r2SCAN+rVV10 with HSE06 band edges gives substitutional Al on the B site in h-BN (under the most favorable growth conditions for the defect) (remark: further charges may be stable) an E_f(q = +1, EF = E_VBM) of 2.36 eV, an E_f(q = 0, EF = E_VBM) of 2.95 eV, an E_f(q = -1, EF = E_VBM) of 7.94 eV and an E_f(q = -2, EF = E_VBM) of 12.93 eV. r2SCAN with HSE06 band edges predicts that N on O's site in MgZnO2 (space group P3m1) (site 1a at 0 0 0.61, in the growth that favours it most) has an E_f(q = +1, EF = E_VBM) of 1.71 eV, an E_f(q = 0, EF = E_VBM) of 2.62 eV and an E_f(q = -1, EF = E_VBM) of 4.75 eV.